Simulation summary

With r²SCAN, we obtain for a (102) slab of EuCu4P3 (europium copper phosphide) in P4/mmm a NH3 adsorption energy ΔE_ads in the molecular state from r2SCAN of -0.83 eV.